[r2SCAN+rVV10] ThBiTe [P4/nmm]: incompressibility = 73 GPa
[PET-OMAD-S (machine-learned potential)] Cu2SrSe2 [I4/mmm]: incompressibility = 62 GPa
[r²SCAN] HgCa2TeO6 [P2_1], NM calculation: incompressibility = 128 GPa
[PBEsol] NiAs-type PtSb: incompressibility = 143 GPa
[PET-OMat-S (machine-learned potential)] Ta2MoWN4 [P-6m2], 1 + 1 superlattice: incompressibility = 349 GPa
[PET-OMAD-S (machine-learned potential)] cubic zirconium mononitride: incompressibility = 240 GPa [experimental value: bulk modulus = 248 GPa]
[PBEsol] In [I4/mmm]: incompressibility = 44 GPa [experimental value: bulk modulus = 42 GPa]
[r²SCAN] VMgO3 [Pnma]: incompressibility = 117 GPa